DFT results

Compound  Symmetry  System  Functional  Remark  Specific surface energy [J m-2]
In2TaTi3C2(11-20) slab  P3m1  4.7 Å film  MACE-MPA-0 (machine-learned potential)  -  2.00
Ni4TiP2(201) slab  P4_2/mnm  -  r2SCAN  -  1.95
C26H22O2N6S16(001) slab  P-1  -  r²SCAN+rVV10  -  0.20
ordered In0.25Ga0.25Al0.5Sb(110) slab  P-42m  -  r²SCAN+rVV10  -  0.68
Ni4Pt4Co5(110) slab  I4/m  13.0 Å film  PBEsol  -  2.70
Sr2AsI(11-20) slab  R-3m  4.6 Å film  r2SCAN  -  0.58
Al2Fe5Si(001) slab  I4/mmm  -  r2SCAN  -  2.18
Au3V(100) slab  P4/nmm  7.8 Å film  LDA  doubtful: it includes the strain energy of another functional's geometry  1.86
Ti3O5(010) slab  C2/m  terminated by Ti3O5 over Ti3O5  r²SCAN+U  -  1.06
Au4CsSb12(100) slab  Im-3  -  r2SCAN  -  0.33
U2KSe6(001) slab  Immm  terminated by half a plane of K over 2 Se  r²SCAN+rVV10  -  0.37
Hg2MgTe3(132) slab  Imm2  -  r²SCAN+rVV10  -  0.32
Bi2SnIn2(31-1) slab  C2/m  terminated by Bi2SnIn2 over Bi2SnIn2  r²SCAN+rVV10  -  0.41
InCu15LiB15S32(1-10) slab  P1  -  r2SCAN  -  0.33
PdSr2Ba(001) slab  Cmcm  10.4 Å film  r2SCAN  -  0.36
InZnGeAs3(100) slab  Cm  -  r²SCAN+rVV10  -  0.81